DFT results

According to r²SCAN, Mg3RhSn (Cmcm) has a modulus of rigidity of 34.8 GPa, a Young's modulus (Y) of 90.0 GPa, a Poisson ratio of 0.29, a calculated density of 5.02 g/cm³, an incompressibility K of 72.8 GPa and a universal anisotropy index A^U of 0.75.
According to GGA-PBEsol, FeTl2 (I41/amd) has a density of states within about 0.2 eV of the Fermi energy of 1.043 states/eV per atom, a near-E_F spin polarization of -71.13 % and a highest spin magnetic moment among all atomic sites of 2.379 Bohr magnetons.
At the r2SCAN+D3(BJ)-ATM level, K2SeS (P63mc) (+4.5% biaxial strain in the (0001) plane) shows a total (electronic + ionic) dielectric constant of 7.6.
At the a dielectric-dependent hybrid with spin–orbit coupling level, a β-AlGa0.5In0.5O3/β-Ga1.75In0.25O3 heterostructure on a (010) β-Ga2O3 substrate (remark: this method failed a lab check: barrier for holes) shows a valence-band edge of β-AlGa0.5In0.5O3 above that of β-Ga1.75In0.25O3 of -0.031 eV.
At the r²SCAN level, MgHfAs2 (R-3m) shows a R(450 nm) of 29 %, a R(550 nm) of 45 %, a R(633 nm) of 57 % and a R(650 nm) of 57 %.
According to r2SCAN+rVV10, Sn(101)/1L BiOCl has a W_ad (unrelaxed) of 0.266 J m-2, an interfacial spacing of 3.226 angstrom, a work function Φ of the contact of 4.186 eV and a shift of the vacuum level caused by the 2D overlayer of 0.225 eV.
According to r²SCAN, CuNi3Se6 (R3) has a mean atomic volume of 17.7 Å3/atom.
According to HSE06 with spin–orbit coupling, holes in NaCu3Te2 (R-3m) has a thermopower at room temperature for a doping level of 1e+18 cm⁻³ of 395 uV/K, a thermopower at room temperature for a doping level of 1e+19 cm⁻³ of 209 uV/K, a thermopower at room temperature for a doping level of 1e+20 cm⁻³ of 75 uV/K and a thermopower at room temperature for a doping level of 1e+21 cm⁻³ of 40 uV/K.
According to r²SCAN, Li2SnS3 (C2/c) has a stiffness matrix element C44 of 27.6 GPa, a stiffness matrix element C55 of 25.4 GPa, a stiffness matrix element C66 of 39.2 GPa, a stiffness matrix element C15 of -4.4 GPa, a stiffness matrix element C25 of 4.2 GPa and a stiffness matrix element C35 of -0.3 GPa.
According to r²SCAN, Zn4Ga9Al11 (Cmmm) has a colour parameter L* of 95, an a* (CIELAB colour) of -1, a CIELAB yellow-blue coordinate b* of -1 and a C* of 2.
At the HSE level, KTlI2 (R3m) (+4.5% uniaxial strain along [11-20]) shows a min. optical phonon freq. at Γ (imag. as negative) of 32.12 cm-1.
According to r2SCAN with spin–orbit coupling, KMgBi (P4/nmm) (remark: The undoped crystal's own electrons and holes change the coefficient by 10 μV/K or more up to 10¹⁸ per cm³ at 600 K and up to 10¹⁹ at 900 K, and the second set's often at heavier doping and lower temperature too. Those values, of which some even have their sign reversed, hang on the gap, and on giving electrons and holes the same relaxation time. r2SCAN usually makes a gap too narrow. HSE06 gives these bands a gap of 0.46 eV) has an intrinsic σ/τ at 600 K of 0.032 ×10¹⁸ per Ω m s and an intrinsic σ/τ at 900 K of 0.25 ×10¹⁸ per Ω m s.
At the r2SCAN+rVV10 with HSE06 band edges level, In(001)/1L MoSSe (Se side down) (remark: this method failed a lab check: a barrier's change between two contacts, against spectra) shows a barrier height Φ_Bn of 0.664 eV and a barrier height Φ_Bp of 1.28 eV.
At the r²SCAN level, Ir2CuB (Cmcm) shows a colour parameter L* of 77, an a* (CIELAB colour) of 0.00, a CIELAB yellow-blue coordinate b* of 0.00 and a C* of 0.00.
According to r²SCAN, CoPt4Al3 (I4/mmm) has a mean atomic volume of 14.0 Å3/atom.
At the r²SCAN level, Sc3Fe (Cmcm) shows a Sc 3d partial density of states at the Fermi level per eV per Sc atom of 0.72 and a Fe 3d partial density of states at the Fermi level per eV per Fe atom of 0.27.
At the r2SCAN+rVV10 level, C11H12O5N2 (P1) shows an electron band mass of 15.00 m_e.
According to r2SCAN+rVV10, K2CuNbS4 (Fddd) has a computed VBM–CBM gap of 2.20 eV.
At the r2SCAN+rVV10 level, Ag2S (Cmcm) shows a lowest zone-center optical phonon frequency of 33 cm-1, a maximum zone-center phonon frequency with LO-TO splitting of 299 cm-1 and a Pekar factor 1/ε_∞ − 1/ε_0 of 0.0529.
According to r2SCAN with HSE06 band edges, a Sn-on-Zn antisite defect in LN-type zinc metastannate (remark: further charges may be stable) has a (2+/+) thermodynamic transition level above the valence band edge of 3.09 eV, a (2+/+) thermodynamic transition level below the conduction band edge of 0.05 eV, a (+/0) thermodynamic transition level above the valence band edge of 3.13 eV and a (+/0) thermodynamic transition level below the conduction band edge of 0.01 eV.
At the r²SCAN level, Ni6Ge2B (P-62m) shows a resistivity–mean free path product along the worst axis of 13.7 ×10⁻¹⁶ Ω m².
According to r2SCAN+U, cobalt metaphosphate (C2/c) has a pressure coefficient of the band gap dE_g/dP of -19.0 meV/GPa, a computed band gap volume deformation potential of 1.64 eV, a computed volume deformation potential of the minimum direct band gap of 1.70 eV, a volume dependence of the magnetic moment, ∂ln m/∂ln V of 0.01 and an incompressibility K of 86.4 GPa.
At the r²SCAN level, Ta2S3 (P21/m) shows an imaginary part of the dielectric constant due to interband transitions at 3 eV of 10 and an imaginary part of the dielectric constant due to interband transitions at 5 eV of 8.1.
According to r²SCAN, Pd2PtZn (P4/mmm) has a 4d orbital population per Pd atom (occupied states) of 9.4, a Pd 4d-band center vs. E_F (occupied states) of -2.82 eV, a 5d orbital population per Pt atom (occupied states) of 9.1, a Pt 5d-band center vs. E_F (occupied states) of -2.95 eV, a 3d orbital population per Zn atom (occupied states) of 10 and a Zn 3d-band center vs. E_F (occupied states) of -7.09 eV.